{"compound": "Cr3Ge", "space_group": "P63/mmc", "method": "HSE", "volume of the conventional unit cell [Å³]": 96.01, "number of atoms in the cell": 8, "volume per atom [Å³]": 12.00}
{"compound": "MnZn", "space_group": "P4/mmm", "method": "vdW-DF-cx", "volume of the conventional unit cell (Z = 1) [Å³]": 25.71}
{"compound": "cubic HfW7", "space_group": "Im-3m, No. 229", "method": "r²SCAN", "volume of the conventional unit cell (Z = 2) [Å³]": 261.1, "volume per atom [Å³]": 16.32}
{"compound": "orthorhombic WVN2", "space_group": "Pmm2, No. 25", "method": "LAK", "volume of the conventional unit cell [Å³]": 38.36, "number of formula units Z": 1, "volume per atom [Å³]": 9.591}
{"compound": "tetragonal Zn3P2S8", "space_group": "P-4n2, No. 118", "method": "PBE0", "volume of the conventional unit cell (Z = 2) [Å³]": 567.6}
{"compound": "cubic Ti3Pt", "space_group": "Pm-3n, No. 223", "method": "PET-OMAD-S (machine-learned potential)", "volume of the conventional unit cell [Å³]": 123.5, "number of atoms in the cell": 8}
{"compound": "monoclinic Cu2MoO4", "space_group": "C2/c, No. 15", "method": "r2SCAN+U", "volume of the conventional unit cell (28 atoms) [Å³]": 348.9, "volume per atom [Å³]": 12.46}
{"compound": "tetragonal lithium gallium telluride (LiGaTe2)", "space_group": "I4/mcm, No. 140", "method": "BEEF-vdW", "volume of the conventional unit cell [Å³]": 446.2, "number of atoms in the cell": 16, "volume per atom [Å³]": 27.89}
{"compound": "rhombohedral ordered Ba0.5Ca0.5F", "space_group": "R-3m, No. 166", "method": "SevenNet-l3i5+D3(BJ) (machine-learned potential)", "volume of the conventional unit cell (hexagonal axes) [Å³]": 302.2, "number of atoms in the cell": 12}
{"compound": "tetragonal Rb2KMnF6", "space_group": "I4/mmm, No. 139", "method": "PBE+U", "volume of the conventional unit cell (20 atoms) [Å³]": 369.6}
{"compound": "trigonal Cs2SF6", "space_group": "P-3m1, No. 164", "method": "r2SCAN+rVV10", "volume of the conventional unit cell [Å³]": 159.2, "number of formula units Z": 1}
{"compound": "orthorhombic Pb2SnSSe2", "space_group": "Imm2, No. 44", "method": "PET-OMAD-S (machine-learned potential)", "volume of the conventional unit cell [Å³]": 321.3, "number of atoms in the cell": 12}
{"compound": "VCoSi2", "space_group": "P4/nmm", "method": "GGA-PBEsol", "volume of the conventional unit cell (Z = 2) [Å³]": 96.06}
{"compound": "orthorhombic Sc2Ni3Pd3", "space_group": "Pmmm, No. 47", "method": "r²SCAN", "volume of the conventional unit cell [Å³]": 112.9, "number of atoms in the cell": 8, "volume per atom [Å³]": 14.11}
{"compound": "tetragonal AmSF", "space_group": "P4/nmm, No. 129", "method": "r²SCAN", "volume of the conventional unit cell [Å³]": 105.6, "number of atoms in the cell": 6}
{"compound": "scheelite-type PbWO4", "space_group": "I41/a", "method": "PET-OMAD-S (machine-learned potential)", "volume of the conventional unit cell [Å³]": 356.3, "number of formula units Z": 4, "volume per atom [Å³]": 14.85}
{"compound": "NdAlGe", "space_group": "I41md", "method": "rVV10", "volume of the conventional unit cell (Z = 4) [Å³]": 274.1}
{"compound": "hexagonal WPCl", "space_group": "P-6m2, No. 187", "method": "DFT-LDA", "volume of the conventional unit cell [Å³]": 98.30, "number of atoms in the cell": 6}
{"compound": "monoclinic ordered Sc4SnSe1.5S1.5", "space_group": "C2/m, No. 12", "method": "PET-MAD-S 1.6 (machine-learned potential)", "volume of the conventional unit cell (32 atoms) [Å³]": 662.0}
{"compound": "monoclinic SrPtBr6", "space_group": "C2/c, No. 15", "method": "r2SCAN+rVV10", "volume of the conventional unit cell (Z = 4) [Å³]": 937.3}
{"compound": "cubic Mo12Co3Ir", "space_group": "Fm-3, No. 202", "method": "GGA-PBEsol", "volume of the conventional unit cell (64 atoms) [Å³]": 916.7, "volume per atom [Å³]": 14.32}
{"compound": "orthorhombic Zn2InNbN4", "space_group": "Pmn21, No. 31", "method": "r2SCAN+rVV10", "volume of the conventional unit cell (Z = 2) [Å³]": 210.1}
{"compound": "tetragonal MoRuNi2", "space_group": "I4/mmm, No. 139", "method": "r²SCAN", "volume of the conventional unit cell (8 atoms) [Å³]": 99.48}
{"compound": "hexagonal Ce2RuAl3", "space_group": "P63/mmc, No. 194", "method": "r²SCAN", "volume of the conventional unit cell (12 atoms) [Å³]": 238.8}